First-principles data

Compound; Symmetry; Case; Theory; Result
Cr(BF4)2; C2/c; at 300 K; r2SCAN+U; "lattice thermal conductivity along the a axis 0.92 W/m·K; lattice thermal conductivity κ_l in the b direction 0.58 W/m·K"
SrCaZnP2; Cmc21, No. 36; at 600 K; DFT (r2SCAN); "lattice thermal conductivity along the a axis 2.2 W/m·K; lattice thermal conductivity κ_l in the b direction 1.2 W/m·K; lattice thermal conductivity along the c axis 1.5 W/m·K"
PbZrO3; P21/c; at 600 K; DFT (r2SCAN); "lattice thermal conductivity 1.7 W/m·K; monoisotopic lattice thermal conductivity 1.7 W/m·K; lattice contribution to the thermal conductivity with 100 nm grains 1.5 W/m·K; lattice thermal diffusivity α_L 0.66 mm²/s; ρc_v 2.62 MJ/(m³ K); heat-capacity-weighted anharmonic linewidth (% of frequency) 7.3"
K3MoO3(PO4); C2/m, No. 12; at 300 K; DFT (r2SCAN); "lattice thermal conductivity 0.82 W/m·K; monoisotopic lattice thermal conductivity 0.82 W/m·K; lattice contribution to the thermal conductivity with 100 nm grains 0.77 W/m·K; lattice thermal diffusivity α_L 0.41 mm²/s; ρc_v 2.02 MJ/(m³ K)"